Calculations on the Ho(10-10) [P63/mmc]/Al5C3N(0001) [P63/mmc] interface with r2SCAN+rVV10 with HSE06 band edges (remark: this method failed a lab check: a barrier's change between two metals on one substrate; 4f levels left out) yield an n-type SBH of 0.404 eV and a p-type SBH of 1.90 eV.

Calculations on P63/mmc Cd(0001) on R-3m NaErS2(0001) with r2SCAN+rVV10 with HSE06 band edges (remark: this method failed a lab check: a barrier's change between two metals on one substrate; 4f levels left out) yield an n-type SBH of 1.38 eV and a p-type SBH of 1.76 eV.

With r2SCAN with hybrid band edges, we obtain for an a-Hf0.9Y0.1O1.95/4H-SiC stack (remark: a learned potential made the glass; this method failed a lab check: barrier for electrons) a ΔEc (barrier for electrons) of 0.918 eV.

With r2SCAN+rVV10 with HSE06 band edges, we obtain for monolayer GaS on Ta2Se (remark: this method failed a lab check: a barrier's change between two contacts, against spectra) an n-type SBH of 0.38 eV and a p-type SBH of 2.895 eV.

Calculations on the PtGe(101) [Pnma]/AlF3(01-12) [R-3c] interface with r2SCAN+rVV10 with HSE06 band edges (remark: this method failed a lab check: a barrier's change between two metals on one substrate) yield an n-type SBH of 2.23 eV and a p-type SBH of 8.52 eV.

With r2SCAN+rVV10 with HSE06 band edges, we obtain for Fd-3m TiW(110) [bcc (110)] on F-43m InSb(110) (remark: this method failed a lab check: a barrier's change between two metals on one substrate) an n-type SBH of -0.517 eV and a p-type SBH of 0.605 eV.

Calculations on ZrRu on AlP(110) with r2SCAN with HSE06 band edges (remark: this method failed its lab check) yield an n-type SBH of 0.36 eV and a p-type SBH of 1.90 eV.

With r2SCAN with hybrid band edges, we obtain for an a-AlN/1L WSe2 stack (remark: a learned potential made the glass; this method failed its lab check) a ΔEc (barrier for electrons) of 0.89 eV and a ΔEv (barrier for holes) of 0.985 eV.

Calculations on the YPt3(110) [Pm-3m]/Ga2AsP(100) [P-4m2] [zincblende (110)] interface with r2SCAN+rVV10 with HSE06 band edges (remark: this method failed a lab check: a barrier's change between two metals on one substrate) yield an n-type SBH of 1.03 eV and a p-type SBH of 0.730 eV.

Calculations on the PtSe2(0001) [P-3m1]/AlInAs2(100) [P-4m2] [zincblende (110)] interface with r2SCAN+rVV10 with HSE06 band edges (remark: this method failed a lab check: a barrier's change between two metals on one substrate) yield an n-type SBH of 0.85 eV and a p-type SBH of 0.55 eV.

Calculations on the NiTe2(0001) [P-3m1]/MgI2(0001) [P-3m1] interface with r2SCAN+rVV10 with HSE06 band edges (remark: this method failed a lab check: a barrier's change between two metals on one substrate) yield an n-type SBH of 1.94 eV and a p-type SBH of 2.20 eV.

With r2SCAN+rVV10 with HSE06 band edges, we obtain for the TiB2(0001) [P6/mmm]/GaP(110) [F-43m] interface (remark: this method failed a lab check: a barrier's change between two metals on one substrate) an n-type SBH of 1.05 eV and a p-type SBH of 1.16 eV.